r2SCAN predicts that GaSn5 in Cmmm, no. 65 has an E_above_hull of 224 meV per atom, an atomisation energy per atom of 2.97 eV per atom, a density of states at the Fermi level of 0.51 per eV per atom, a γ_band of 7.26 mJ/(mol K²), a mass density of 7.11 g/cm3 and a heat of formation with spin-orbit effects included of 0.229 eV per atom. r2SCAN gives La2Rh6B in Fm-3m, no. 225 an E_above_hull of 34 meV per atom, an atomisation energy per atom of 5.81 eV per atom, a density of states at the Fermi level of 0.81 per eV per atom, a γ_band of 17.28 mJ/(mol K²) and a mass density of 10.33 g/cm3.